When La₂HgH₂ [I4/mmm] is calculated with r2SCAN, the cell volume V is 208.7 Å³ and the number of formula units Z is 2.
We ran HSE06+D3 on moissanite-6H (silicon carbide) and found that its cell volume V is 120.7 Å³ and its number of atoms in the cell is 12.